DFT results

RbNpV2O8 (C2/m)
functional: r²SCAN+U
formation energy relative to the convex hull: 24 meV per atom
crystal density: 4.07 g/cc

Fe₈O₁₂Si (#11)
functional: r²SCAN+U
formation energy relative to the convex hull: 8 meV per atom
crystal density: 4.98 g/cc

O₁₇Sc₄Si₅Sr (#11)
functional: r²SCAN
formation energy relative to the convex hull: 0.0 meV per atom
cohesive energy: 6.73 eV atom⁻¹
crystal density: 3.53 g/cc

alpha-Cl₆W
functional: r²SCAN+rVV10
formation energy relative to the convex hull: 0.0 meV per atom
cohesive energy: 3.44 eV atom⁻¹
crystal density: 3.74 g/cc
formation enthalpy with spin-orbit coupling: -1.112 eV atom⁻¹
experiment: density 3.52 g/cm³ (288 to 298 K), formation enthalpy -602.5 kJ/mol (298 K)

NbO2 (P21/c)
functional: r²SCAN
formation energy relative to the convex hull: 0.0 meV per atom
cohesive energy: 6.83 eV atom⁻¹
crystal density: 5.90 g/cc
experiment: NbO2 (tetragonal, I41/a): cohesive energy 6.9272 eV per atom (0 K), density 5.9 g/cm³ (theoretical density)

Ac₂K₃PuS₆ (#12)
functional: r²SCAN+rVV10
formation energy relative to the convex hull: 9 meV per atom
cohesive energy: 4.83 eV atom⁻¹
crystal density: 4.74 g/cc
formation enthalpy with spin-orbit coupling: -2.102 eV atom⁻¹

Gd3TaO7 (P-1)
functional: r²SCAN
formation energy relative to the convex hull: 0.0 meV per atom
cohesive energy: 7.26 eV atom⁻¹
crystal density: 8.39 g/cc
formation enthalpy with spin-orbit coupling: -3.629 eV atom⁻¹

O₈OsTc₂ (#164)
functional: r²SCAN+rVV10
formation energy relative to the convex hull: 92 meV per atom
cohesive energy: 5.37 eV atom⁻¹
crystal density: 5.51 g/cc
formation enthalpy with spin-orbit coupling: -1.316 eV atom⁻¹

AuInS2 (I-42m)
functional: r²SCAN+rVV10
formation energy relative to the convex hull: 60 meV per atom
cohesive energy: 3.60 eV atom⁻¹
crystal density: 6.20 g/cc
formation enthalpy with spin-orbit coupling: -0.440 eV atom⁻¹

C₁₇H₁₇N₃O₃ (#2)
functional: r²SCAN+rVV10
formation energy relative to the convex hull: 210 meV per atom
cohesive energy: 5.00 eV atom⁻¹
crystal density: 1.47 g/cc

GaH₆K₃ (#36)
functional: r²SCAN
formation energy relative to the convex hull: 27 meV per atom
cohesive energy: 2.18 eV atom⁻¹
crystal density: 1.84 g/cc

Cs2AuCl (Cmcm)
functional: r²SCAN+rVV10
formation energy relative to the convex hull: 34 meV per atom
cohesive energy: 2.97 eV atom⁻¹
crystal density: 5.14 g/cc
formation enthalpy with spin-orbit coupling: -1.276 eV atom⁻¹

CaCs₂I₆Li₂ (#12)
functional: r²SCAN+rVV10
formation energy relative to the convex hull: 65 meV per atom
cohesive energy: 3.04 eV atom⁻¹
crystal density: 3.75 g/cc
formation enthalpy with spin-orbit coupling: -1.589 eV atom⁻¹

CrMnO₆W (#2)
functional: r²SCAN+U
formation energy relative to the convex hull: 76 meV per atom
crystal density: 6.77 g/cc

AcNa₃Te₆Y₂ (#12)
functional: r²SCAN+rVV10
formation energy relative to the convex hull: 11 meV per atom
cohesive energy: 4.17 eV atom⁻¹
crystal density: 5.22 g/cc
formation enthalpy with spin-orbit coupling: -1.583 eV atom⁻¹

Ce₂Li₃ScSe₆ (#12)
functional: r²SCAN
formation energy relative to the convex hull: 18 meV per atom
cohesive energy: 4.54 eV atom⁻¹
crystal density: 4.73 g/cc

Na3InCr2S6 (C2/m)
functional: r²SCAN
formation energy relative to the convex hull: 17 meV per atom
cohesive energy: 3.73 eV atom⁻¹
crystal density: 3.51 g/cc

F₄FrHgRb (#107)
functional: r²SCAN
formation energy relative to the convex hull: 11 meV per atom
crystal density: 6.33 g/cc
formation enthalpy with spin-orbit coupling: -2.358 eV atom⁻¹

AuInS₄Zn₂ (#121)
functional: r²SCAN
formation energy relative to the convex hull: 85 meV per atom
cohesive energy: 3.25 eV atom⁻¹
crystal density: 5.45 g/cc
formation enthalpy with spin-orbit coupling: -0.669 eV atom⁻¹

K2Hg3Ge2Te8 (C2)
functional: r²SCAN+rVV10
formation energy relative to the convex hull: 20 meV per atom
cohesive energy: 2.53 eV atom⁻¹
crystal density: 5.75 g/cc
formation enthalpy with spin-orbit coupling: -0.380 eV atom⁻¹

CuLi₂O₇P₂ (#15)
functional: r²SCAN+U
formation energy relative to the convex hull: 0.0 meV per atom
crystal density: 2.85 g/cc

F₃Y (#63)
functional: r²SCAN
formation energy relative to the convex hull: 27 meV per atom
cohesive energy: 6.15 eV atom⁻¹
crystal density: 5.06 g/cc
experiment: F3Y (Pnma): cohesive energy 6.14 eV per atom (heats of formation); F3Y (orthorhombic F3Y type, Pnma): density 5.069 g/cm³ (X-ray density, X-ray diffraction)

BiLiPb₂Se₄ (#10)
functional: r²SCAN+rVV10
formation energy relative to the convex hull: 29 meV per atom
cohesive energy: 3.37 eV atom⁻¹
crystal density: 7.43 g/cc
formation enthalpy with spin-orbit coupling: -0.639 eV atom⁻¹

C₁₄H₁₆NiO₂P₂Se₄ (#2)
functional: r²SCAN+rVV10
formation energy relative to the convex hull: 158 meV per atom
cohesive energy: 4.63 eV atom⁻¹
crystal density: 2.37 g/cc

C₁₂H₂₀BPSi (#4)
functional: r²SCAN+rVV10
formation energy relative to the convex hull: 135 meV per atom
cohesive energy: 4.49 eV atom⁻¹
crystal density: 1.24 g/cc

Ba2Cu3O5 (Cmmm)
functional: r²SCAN
formation energy relative to the convex hull: 29 meV per atom
cohesive energy: 4.61 eV atom⁻¹
crystal density: 6.06 g/cc

BrI₂K₃ (#71)
functional: r²SCAN+rVV10
formation energy relative to the convex hull: 8 meV per atom
cohesive energy: 2.97 eV atom⁻¹
crystal density: 3.10 g/cc
formation enthalpy with spin-orbit coupling: -1.770 eV atom⁻¹

Pu₂Te₆Tl₃U (#12)
functional: r²SCAN+rVV10
formation energy relative to the convex hull: 0.0 meV per atom
cohesive energy: 3.94 eV atom⁻¹
crystal density: 8.18 g/cc
formation enthalpy with spin-orbit coupling: -0.920 eV atom⁻¹

InO₈V₂Y (#119)
functional: r²SCAN
formation energy relative to the convex hull: 46 meV per atom
cohesive energy: 5.96 eV atom⁻¹
crystal density: 4.70 g/cc

Ba₃Bi₂O₉Sr (#164)
functional: r²SCAN
formation energy relative to the convex hull: 13 meV per atom
cohesive energy: 4.71 eV atom⁻¹
crystal density: 7.07 g/cc
formation enthalpy with spin-orbit coupling: -2.113 eV atom⁻¹

F₆Hg₂Si (#2)
functional: r²SCAN+rVV10
formation energy relative to the convex hull: 0.0 meV per atom
cohesive energy: 3.83 eV atom⁻¹
crystal density: 7.02 g/cc
formation enthalpy with spin-orbit coupling: -2.528 eV atom⁻¹

Br₈Cd₂Pt (#12)
functional: r²SCAN+rVV10
formation energy relative to the convex hull: 65 meV per atom
cohesive energy: 2.53 eV atom⁻¹
crystal density: 5.28 g/cc
formation enthalpy with spin-orbit coupling: -0.647 eV atom⁻¹